tetragonal Cl4 Pb1 Ra1 (P4/mmm, #123) | r2SCAN+rVV10 shifted to the HSE06 gap | RI (long-wavelength limit) 1.88 | optical dielectric constant 3.54 | n(589 nm) 1.93 | double refraction at long wavelengths 0.008 | double refraction for 589 nm light 0.010 | V-number 28
Rb2AuCl (Cmcm) | r2SCAN+rVV10 shifted to the HSE06 gap | RI (long-wavelength limit) 2.21 | optical dielectric constant 4.89 | n(589 nm) 2.37 | double refraction at long wavelengths 0.529 | double refraction for 589 nm light 0.317 | direct optical absorption onset E$_{onset}$ at 1 μm⁻¹ 1.64 eV